P4mm PbTiO3(100) on Pm-3m LaAlO3(110) was studied in r²SCAN+rVV10, where its work of separation equals 1.86 J m⁻², its closest atomic contact across the interface equals 1.91 Å and its potential step due to the interface dipole equals -0.07 eV.
Within HSE06, BrClFr5I3 [P1, triclinic] (Cm atomic arrangement with 42% mixed pairs) is found to have a calculated energy band gap of 4.47 eV.
As2BaNa4 [R-3m, rhombohedral] ((10-10)-plane biaxial strain: +2%) was studied in PBEsol, where its cell volume per atom equals 27.4 Å3/atom.
Within r2SCAN, Co2FeGaN [P4/mmm, tetragonal] is found to have an electronic density of states at the Fermi level N(EF) of 0.38 per eV per atom.
A randomly substituted solid solution of Ca3.5Sr0.5IrO6 [R-3c, rhombohedral] was studied in HSE06, where its calculated energy band gap equals 1.33 eV.
K10Zn4Ge4Se3S14 [I-4m2] (temperature: 300) was studied in r2SCAN, where its max. principal κL (300 K, BTE, r2SCAN) equals 0.39 W/(m·K), its directionally averaged lattice thermal conductivity κl at 300 K for a monoisotopic composition (Peierls–Boltzmann equation, r2SCAN) equals 0.38 W/(m·K), its r2SCAN BTE 4ph share of heat-carrying phonon scattering at T = 300 K equals 12.6 %, its MFP below which phonons contribute 50% of κ_lat at 300 K (r²SCAN, BTE) equals 12.4 nm, its κ_lat along the a axis at 300 K from the phonon Boltzmann equation in r2SCAN equals 0.37 W/(m·K) and its κ_lat,b (300 K, BTE, r2SCAN) equals 0.37 W/(m·K).
Within r²SCAN with spin–orbit coupling, C10H8Cl2MnN2 [Pban, orthorhombic] is found to have a magnetic anisotropy constant K of 0.055 MJ/m³ and a magnetic anisotropy energy (MAE) of 0.086 meV per magnetic atom.
Ca6CuIn3 [P21/m, monoclinic] was studied in r2SCAN, where its cell volume per atom equals 28.9 Å3/atom.
Within r²SCAN+rVV10, AuKSe3U [Cmcm, orthorhombic] is found to have a saturation magnetization of 0.15 T.
Within r2SCAN, GaPu2Rh3 [R-3m, rhombohedral] is found to have a plutonium 6d density of states at the Fermi energy per eV per plutonium atom of 0.28, a plutonium 5f density of states at the Fermi energy per eV per plutonium atom of 1.32, a rhodium 4d density of states at the Fermi energy per eV per rhodium atom of 0.28, a gallium 4s density of states at the Fermi energy per eV per gallium atom of 0.015 and a gallium 4p density of states at the Fermi energy per eV per gallium atom of 0.16.
Within PBEsol, RbNa2SbSeS3 [Cm] is found to have a direction-averaged hole mass mh (harmonic mean) of 1.620 m_0.
Within r2SCAN, HfTiPd2Cu2Al2 [P-4m2] is found to have a bulk elastic modulus of 160 GPa.
Within rev-vdW-DF2, CdCo4Hf2ZnZr2 [C2, monoclinic] (remark: doubtful: it includes the strain energy of another functional's geometry) is found to have an alloy formation enthalpy from the Imm2 parent compounds HfZrCo2Zn and HfZrCo2Cd of 1.005 meV/atom.
Within r²SCAN+rVV10, Ba2NpPdS6 [C2/m, monoclinic] is found to have an E_above_hull of 79 meV/atom, an energy of cohesion of 4.84 eV atom⁻¹, a mass density of 5.49 g/cm3 and an E_form (SOC) of -1.612 eV atom⁻¹.
Within r2SCAN, ZrNb2P [Cmcm] is found to have a worst-axis ρ0λ of 19.2 ×10⁻¹⁶ Ω m².
Within r2SCAN, AlFe7 [C2/m, monoclinic] is found to have a heat of formation of -0.10 eV atom⁻¹.
Within r2SCAN, La5Li5N12Si4 [P-4b2, tetragonal] is found to have a calculated derivative of the smallest direct gap with respect to ln V of 0.01 eV and an inverse volume compressibility of 138 GPa.
In experiments on Ba (Im-3m), the shear modulus is 4.86 GPa (bcc, 298 K, annealed), the Young's modulus is 12.85 GPa (bcc (A2), 298 K), the Poisson's ratio is 0.28 (bcc), the C11 is 12.6 GPa (single crystal) and the C12 is 8 GPa (single crystal). elemental barium-I was studied in r²SCANh, where its rigidity modulus μ of the isotropic aggregate equals 5.91 GPa, its isotropic Young's modulus equals 14.4 GPa, its Poisson's ratio (polycrystalline average) equals 0.217, its single-crystal elastic constant C11 equals 12.4 GPa, its single-crystal elastic constant C12 equals 6.5 GPa and its single-crystal elastic constant C13 equals 6.5 GPa.
Within r2SCAN, La8Rh5Ru [I-4, tetragonal] is found to have a bulk elastic modulus of 61 GPa.
Within Boltzmann equation in r²SCAN, chalcopyrite-type LiN2P (temperature: 300, grain: 20) is found to have an orientation-averaged phonon thermal conductivity at 300 K from r²SCAN Boltzmann transport calculations of 45.68 W/(m·K), a κ_lat along the lowest-conductivity axis (T = 300 K, BTE, r²SCAN) of 43.15 W/(m·K), a ratio of κL in the most conductive direction to that in the least conductive at 300 K (Boltzmann transport, r²SCAN) of 1.18, a mean relative spectral width of the phonon modes at 300 K from Boltzmann transport theory at the r²SCAN level of 0.50 %, a Wigner coherence term as a fraction of the total lattice thermal conductivity at 300 K (r2SCAN, Boltzmann transport) of 0.94 % and an average lattice thermal conductivity at 300 K for a grain size of 20 nm (r2SCAN) of 11.8 W/(m·K).
Ni2RhSr2 [Immm, orthorhombic] was studied in r2SCAN, where its strontium 4d density of states at the Fermi energy per eV per strontium atom equals 0.20, its nickel 3d density of states at the Fermi energy per eV per nickel atom equals 0.50 and its rhodium 4d density of states at the Fermi energy per eV per rhodium atom equals 0.63.
Within r2SCAN, YCoSn2 [Cmcm] is found to have a dNN(Co–Sn) of 2.66 Å and a dNN(Y–Co) of 2.97 Å.
Within r2SCAN, As2EuRh2 [I4/mmm, tetragonal] is found to have a europium 5d density of states at the Fermi energy per eV per europium atom of 0.51, a europium 4f density of states at the Fermi energy per eV per europium atom of 0.30, a rhodium 4d density of states at the Fermi energy per eV per rhodium atom of 0.52, an arsenic 4s density of states at the Fermi energy per eV per arsenic atom of 0.037 and an arsenic 4p density of states at the Fermi energy per eV per arsenic atom of 0.28.
TaW3Se8 [P-6m2] (+2% uniaxial strain along [11-20]) was studied in r²SCAN+D3(BJ), where its cell volume per atom equals 21.2 Å3/atom.
AuCoO2 [P63/mmc, hexagonal] was studied in r²SCAN+U, where its mean force-constant self-term for Co equals 483 N/m, its mean force-constant self-term for Au equals 204 N/m and its mean force-constant self-term for O equals 286 N/m.
Within PET-OMAD-S (machine-learned potential), the (11-20) face of As2Ge2KNa [P3m1, trigonal] (slab thickness = 3.8 Å) is found to have a surface energy per unit area of 0.45 J m⁻².
Within HSE06, a B–vacancy defect pair (B(Ga)–V(Ga)) in gallium mononitride (remark: B_Ga–v_Ga(+2) can rearrange into a lower defect; the host may rearrange around B_Ga–v_Ga(+2); B_Ga–v_Ga can rearrange into a lower defect) is found to have a binding energy of the complex (energy released on pairing) for (B(Ga)-V(Ga))^{2+} formed from B(Ga)^{+} + V(Ga)^{+} of 0.71 eV.
GeNi3Zr2 [P63/mmc, hexagonal] was studied in r2SCAN, where its plasma energy ħω_p equals 2.61 eV, its vF,rms equals 2.18 ×10⁵ m/s, its ρλ equals 17.4 ×10⁻¹⁶ Ω m², its minimum plasma frequency equals 2.30 eV, its largest intraband plasma frequency equals 2.76 eV and its product of bulk resistivity and mean free path (ρ0λ) along the optimal axis equals 14.9 ×10⁻¹⁶ Ω m².
Within r2SCAN, the (0001) face of LaRh3Si2 [P6/mmm, hexagonal] (top layer 3 Rh, then LaSi2) is found to have a work function φ of 4.66 eV.
AgMnPd4 [C2/m, monoclinic] was studied in r2SCAN, where its cell volume per atom equals 15.3 Å3/atom.
GeRuTi [Ima2, orthorhombic] was studied in r²SCAN with spin–orbit coupling (remark: The undoped crystal's own electrons and holes change the coefficient by 10 μV/K or more up to 10²¹ per cm³ at 300 K, up to 10²¹ at 600 K and up to 10²¹ at 900 K, and the second set's often at heavier doping and lower temperature too. Those values, of which some even have their sign reversed, hang on the overlap, and on giving electrons and holes the same relaxation time. HSE06 gives these bands no gap), where its intrinsic Seebeck coefficient along the c axis at 300 K equals 24 μV K⁻¹, its intrinsic Seebeck coefficient along the c axis at 600 K equals 29 μV K⁻¹ and its intrinsic Seebeck coefficient along the c axis at 900 K equals 23 μV K⁻¹.
Al2O7Si2 [C2/c, monoclinic] (temperature: 300) was studied in r2SCAN, where its max. principal κL (300 K, BTE, r2SCAN) equals 24.00 W/(m·K), its directionally averaged lattice thermal conductivity κl at 300 K for a monoisotopic composition (Peierls–Boltzmann equation, r2SCAN) equals 21.69 W/(m·K), its r2SCAN BTE 4ph share of heat-carrying phonon scattering at T = 300 K equals 8.3 %, its MFP below which phonons contribute 50% of κ_lat at 300 K (r²SCAN, BTE) equals 132.8 nm, its κ_lat along the a axis at 300 K from the phonon Boltzmann equation in r2SCAN equals 21.01 W/(m·K) and its κ_lat,b (300 K, BTE, r2SCAN) equals 19.92 W/(m·K).